DFT results

Formula; Symmetry; Functional; Result
CuTaVO6; P21/c; r2SCAN meta-GGA; "unit cell volume 387.4 Å³; number of formula units Z 4"
iron nickel silicide (Fe₅NiSi₂); P4̄m2; DFT (PBEsol); "unit cell volume 85.43 Å³; number of formula units Z 1"
manganese gold nitride (Mn₃AuN); P4̄m2; r2SCAN meta-GGA; "volume of the unit cell 65.82 Å³; number of formula units Z 1"
GaAlCl6; P312; r²SCAN+rVV10; "volume of the unit cell 180.6 Å³; number of formula units Z 1"
Mg₄P₆ON₁₂; I4̄3m; r2SCAN meta-GGA; "unit-cell volume 529.9 Å³; number of atoms in the cell 46"
SrBiGaS4; P21/m; r²SCAN+rVV10; unit cell volume (14 atoms) 340.1 Å³
intermetallic Ti₂CuZn; Cmmm; HSE06 hybrid DFT; "unit cell volume (8 atoms) 121.9 Å³; volume per atom 15.24 Å³"
Ga2AlAs3; Imm2; MACE-MPA-0 (machine-learned potential); volume of the unit cell (Z = 2) 282.6 Å³
lithium scandium tin oxide (LiScSn₃O₈); P6₃mc; HSE06 hybrid DFT; "unit cell volume 320.6 Å³; number of atoms in the cell 26; volume per atom 12.33 Å³"
barium metaplumbate (BaPbO₃); Imma; DFT (PBEsol); "unit cell volume 313.6 Å³; number of formula units Z 4"
HfCuSn; P63mc; DFT (PBEsol); conventional cell volume (6 atoms) 107.6 Å³
HfGeSi₄N₈; R3m; GFN1-xTB (tight binding); cell volume (hexagonal axes, 42 atoms) 405.7 Å³
strontium niobium oxide (SrNb₂O₄); Pbcm; r2SCAN meta-GGA; unit cell volume (28 atoms) 375.2 Å³
tungsten(VI) oxide (WO₃); R3c; r²SCAN+U; volume of the unit cell (hexagonal axes, Z = 6) 322.8 Å³
intermetallic Au₂NiIn; I4̄m2; DFT (PBEsol); unit-cell volume (8 atoms) 128.7 Å³
silver (Ag); -; r2SCAN meta-GGA; "unit-cell volume 69.29 Å³; number of atoms in the cell 4"